Computed values

crystal, space group, case, method, result
ZnPd4La, "Cmmm, no. 65", -, DFT-PBEsol, density of states N(E) averaged over approximately EF ± 0.2 eV 0.390 states/eV per atom
InMoO3, R3c, start: HSE06, spin-polarised G0W0 from HSE06, separation between the conduction band edge and the lowest unoccupied d level in G₀W₀ starting from HSE06 1.74 eV
SnNiTeO6, "P-31c, no. 163", "(0001) facet, top layer half a plane of Sn, then 3 O", r²SCAN+U, local magnetic moment of the topmost Ni atoms 1.06 μB
Sc2BaS4, "Pnma, no. 62", -, DFT-r2SCAN, mean LO phonon frequency ωLO 42 meV
V4CaO10, "Pmm2, no. 25", -, DFT-HSE06, calculated lowest direct bandgap 1.70 eV
Co2AsTe2, P63/mmc, -, r²SCAN+rVV10, width of the energy range where the principal components of Re ε differ in sign 0.00 eV; interband ε2 averaged over 800–2500 nm 31
CdCu2GeSe2S2, "C2, no. 5", -, DFT-r2SCAN, energy above the ground-state hull 12 meV/atom; E_coh per atom 3.43 eV per atom; crystallographic density Dx 5.19 g/cm3
Ag5SbSe4, "Cmc21, no. 36", -, r²SCAN shifted to the HSE06 gap, real part of the refractive index for E ∥ a at 589 nm 3.65; refractive index along the b axis at 589 nm 3.56; refractive index at 589 nm for light polarized along c 3.51